crystal, space group, system, method, remark, result
rhombohedral CdZn₃S₄, R3m, at 1.5 GPa, DFT-PBEsol, without LO-TO splitting, top optical phonon 351 cm⁻¹
monoclinic NiTi₄S₈, C2/m, -, DFT-r2SCAN, -, net moment 0.00 μB per atom
orthorhombic CuPt₄, Fmmm, -, DFT-HSE06, -, theoretical band gap 0.00 eV
hexagonal WO₃, P6₃/mcm, hole carriers, r²SCAN + spin-orbit coupling, -, Seebeck coefficient at 600 K (doping 1e+18 per cm³) 782 μV/K; Seebeck coefficient at 600 K (doping 1e+19 per cm³) 584 μV/K; Seebeck coefficient at 600 K (doping 1e+20 per cm³) 385 μV/K; Seebeck coefficient at 600 K (doping 1e+21 per cm³) 187 μV/K
PdO2F2, P-1, -, DD-r²SCANH, -, theoretical band gap 2.39 eV
orthorhombic Ra₃ThSe₇, Imm2, -, r²SCAN+rVV10, -, energy of formation -1.85 eV per atom
trigonal Cs₂ZrF₆, P3̄m1, Cr(Zr), r²SCAN with HSE06 band edges, -, unpaired electrons (charge +2) 0.00; unpaired electrons (charge +1) 1; unpaired electrons (charge 0) 2; unpaired electrons (charge -1) 3; unpaired electrons (charge -2) 4
tetragonal Ga₂SiTe, I4̄2d, -, r²SCAN+rVV10, -, shear modulus 35.8 GPa; Young's modulus 89.4 GPa; Poisson ratio 0.25; density 4.81 g/cm³; hydrostatic bulk modulus 59.4 GPa; universal anisotropy index 0.39
tetragonal BaCu₂O₂, I4₁/amd, -, DFT-r2SCAN, -, isochoric specific heat at 298 K 0.360 J/(g K)
rhombohedral Ba₂NH, R3̄m, Hᵢ, DD-RSH-CAM, -, transition level above valence band (+1/-1) 2.10 eV; transition level below conduction band (+1/-1) 0.32 eV
monoclinic RbAuSeO₂, C2/c, -, DD-RSH-CAM, -, theoretical band gap 3.40 eV
monoclinic La₅AcN₆, C2/m, -, DFT-r2SCAN, -, nearest neighbours (La–N) 2.60 Å; nearest neighbours (Ac–N) 2.72 Å